First-principles data

With r²SCAN+rVV10, we obtain for CsCuTeSe2 in C2/c a volume of the conventional unit cell of 613.4 Å³ and a number of formula units Z of 4.
With hybrid DFT (HSE06), we obtain for ScPd5As in P4/mmm a conventional cell volume of 111.6 Å³ and a number of formula units Z of 1.
With DFT-PBEsol, we obtain for SrPbCl4 in P4/mmm a unit cell volume (Z = 1) of 165.2 Å³ and a volume per atom of 27.54 Å³.
With MS2, we obtain for orthorhombic Pd$_{2}$Ga in Pnma a unit-cell volume (12 atoms) of 172.0 Å³.
Calculations on Ti2CuAl3 in Cmmm with EAM (force field) (remark: doubtful: it relaxed to a cell whose proportions differ from the given one's by over 8%) yield a conventional cell volume (12 atoms) of 195.3 Å³ and a volume per atom of 16.27 Å³.
Calculations on tetragonal MgCu$_{2}$TiS$_{4}$ in I$\bar{4}$ with DFT (r2SCAN) yield a volume of the conventional unit cell (16 atoms) of 313.1 Å³.
Calculations on ScGaO3 in Pm-3m with DFT (r2SCAN) yield a volume of the conventional unit cell of 52.66 Å³ and a number of atoms in the cell of 5.
Calculations on orthorhombic trihafnium tetranitride in Pnma with hybrid DFT (HSE06) yield a unit-cell volume (28 atoms) of 338.3 Å³.